With r2SCAN+rVV10, we obtain for NbP (001) on top of LiZn (100) a closest atomic contact across the interface of 2.48 Å. Calculations on Fm-3m YSe(100) on P-4m2 AlGaAs2(001) [zincblende (100)] with r2SCAN+rVV10 yield a closest atomic contact across the interface of 2.86 Å and an interface dipole of -0.92 eV. With r2SCAN+rVV10, we obtain for CeO2 (111) on top of B4C (010) a closest atomic contact across the interface of 1.39 Å and an interface dipole of -0.442 eV. Calculations on LiZn (100) on top of CdZnTe2 (100) [zincblende (110)] with r2SCAN+rVV10 yield a closest atomic contact across the interface of 2.57 Å and an interface dipole of -0.84 eV. With r2SCAN+rVV10, we obtain for R-3m PdCoO2(0001) on F-43m AlSb(111)B, fit 2 a closest atomic contact across the interface of 2.34 Å and an interface dipole of -0.605 eV. Calculations on Ir3Si (101) on top of IrF3 (01-12) with r2SCAN+rVV10 yield a closest atomic contact across the interface of 1.78 Å and an interface dipole of -2.49 eV. With r2SCAN+rVV10, we obtain for rock-salt NbN (100) on top of HfS2 (0001) a closest atomic contact across the interface of 2.67 Å and an interface dipole of -2.03 eV. With r2SCAN+rVV10, we obtain for Ta4AlC3 (0001) on top of ZnSe (110) a closest atomic contact across the interface of 2.62 Å and an interface dipole of 1.04 eV. With r2SCAN+rVV10, we obtain for Pnnm NiSb2(101) on Cmcm BaZnOS(110) a closest atomic contact across the interface of 2.00 Å and an interface dipole of 0.42 eV. With r2SCAN+rVV10, we obtain for Fd-3m LaRh2(111) on Fm-3m Li2S(111) a closest atomic contact across the interface of 2.37 Å and an interface dipole of 1.44 eV. With r2SCAN+rVV10, we obtain for MoB2 (01-12) on top of InN (0001)A, fit 2 a closest atomic contact across the interface of 1.41 Å and an interface dipole of 0.324 eV. With r2SCAN+rVV10, we obtain for CuAl (11-2) on top of HoNiSb (110) a closest atomic contact across the interface of 2.39 Å and an interface dipole of 0.808 eV.